## Co2CrO5 (C2/c)
HSE06 results
largest sphere-integrated Cr moment magnitude: 1.83 μ_B
largest sphere-integrated O moment magnitude: 0.14 μ_B

## A15 W(100)/cubic Ni3Ge(100)
r2SCAN+rVV10 results
interfacial work of separation: 6.50 J m-2
shortest film–substrate distance: 2.40 Å
contact potential across the interface: 0.124 eV